rhombohedral Cs2PbNp3S8 (cesium lead neptunium sulfide) (R3m)
functional: HSE06
calculated bandgap: 2.30 eV

rhombohedral Pb3CdSe4 (lead cadmium selenide) (R-3m)
functional: r²SCAN+rVV10
basal-plane hole effective mass: 0.30 m0
effective hole mass along the crystallographic c axis: 0.24 m0

Ba5Sc2Ru2O13 (Cmcm)
functional: r2SCAN
ΔHf: -2.78 eV/atom

ZrCu5 (F-43m)
functional: r2SCAN
highest lattice vibrational frequency: 355 cm-1
phonon band center: 164 cm-1
first-moment Debye temperature: 315 K
max. phononic bandgap width: 9 cm-1
ZPE: 30.5 meV atom⁻¹
specific isochoric heat capacity cv at T = 298 K: 0.345 J g⁻¹ K⁻¹

orthorhombic Nb2MoIn9 intermetallic (Fmmm)
functional: PBEsol
mean atomic volume: 20.1 Å3/atom

trigonal Ba3SrSb2O9 (P-3m1)
functional: r2SCAN
Pugh's ratio B/G: 1.71
compressional wave velocity: 5.64 km/s
transverse elastic wave velocity vt: 3.23 km/s
mean sound speed: 3.59 km/s
T_Debye: 431 K
glass limit of κ_lat: 1.1 W m-1 K-1

AuTeSe (P2/c)
functional: r²SCAN+rVV10
mean Bader effective charge QB of Au: -0.07 e
mean Bader effective charge QB of Te: 0.27 e
mean Bader effective charge QB of Se: -0.20 e

MgTiN2 (I-42d)
functional: r2SCAN
total magnetic moment per atom: 0.00 μB per atom